DFT results

According to r2SCAN, trigonal SrMnRhO₆ (space group P312, trigonal) (temp. 600 K) has a lattice thermal conductivity along the a axis within a single 100 nm grain of 3.4 W m⁻¹ K⁻¹, a lattice thermal conductivity along the b axis within a single 100 nm grain of 3.4 W m⁻¹ K⁻¹ and a κ_L along c in a single 100 nm grain of 1.6 W m⁻¹ K⁻¹.
According to r²SCAN+U, monoclinic HfVSi₂O₇ (space group C2, monoclinic) (temp. 300 K) has a lattice thermal conductivity along the a axis within a single 100 nm grain of 4.2 W m⁻¹ K⁻¹, a lattice thermal conductivity along the b axis within a single 100 nm grain of 4.1 W m⁻¹ K⁻¹ and a κ_L along c in a single 100 nm grain of 4.6 W m⁻¹ K⁻¹.
According to r2SCAN, triclinic CuV₃O₈ (space group P-1, triclinic) (temp. 300 K) has a lattice thermal conductivity along the a axis within a single 100 nm grain of 5.4 W m⁻¹ K⁻¹, a lattice thermal conductivity along the b axis within a single 100 nm grain of 4.6 W m⁻¹ K⁻¹ and a κ_L along c in a single 100 nm grain of 3.9 W m⁻¹ K⁻¹.
According to r2SCAN, LaMg2VN4 (space group Pmn21) (at 600 K) has a lattice thermal conductivity along the a axis within a single 100 nm grain of 3.5 W m⁻¹ K⁻¹, a lattice thermal conductivity along the b axis within a single 100 nm grain of 1.9 W m⁻¹ K⁻¹ and a κ_L along c in a single 100 nm grain of 2.8 W m⁻¹ K⁻¹.